CoAu2(CN)8·8H2O in P-1 was studied in r2SCAN+rVV10, where its E_above_hull equals 293 meV per atom, its cohesive energy (E_coh) equals 4.38 eV/atom, its mass per unit volume equals 2.65 g cm⁻³ and its formation energy with SOC equals -0.361 eV/atom. Within DFT (r2SCAN), Ru2NbIn in Fm-3m is found to have a shear modulus of elasticity of 111 GPa, an E of 288 GPa, a ν of 0.29, a mass per unit volume of 10.7 g cm⁻³, a bulk modulus of 230 GPa and a universal elastic anisotropy index of 0.01.